## RhPd5Al6 (#65)
r2SCAN results
volume-normalised absorption cross-section of a small spherical particle in water over 400–700 nm: 34 μm²/μm³
volume-normalised absorption cross-section of a small spherical particle in water over 700–1350 nm: 1.8 μm²/μm³

## AgAlSe2O8 (#12), under 6 GPa
sX-LDA results
calculated minimum direct band gap: 4.503 eV

## C (Fd-3m), interstitial W, in the growth that favours it most
r2SCAN with HSE06 band edges results
defect formation energy ΔH_D,q (q = +2, E_F = E_V): 20.93 eV
defect formation energy ΔH_D,q (q = +1, E_F = E_V): 22.11 eV
defect formation energy ΔH_D,q (q = 0, E_F = E_V): 23.03 eV
defect formation energy ΔH_D,q (q = -1, E_F = E_V): 26.85 eV
defect formation energy ΔH_D,q (q = -2, E_F = E_V): 31.59 eV

## low clinoenstatite MgSiO3, substitutional Li impurity at the Mg site (Li(Mg)), Wyckoff position 4e at (0.24, 0.01, 0.46)
r2SCAN with HSE06 band edges results
remark: further charges may be stable
N_unpaired (q = 0): 1
N_unpaired (q = -1): 0.00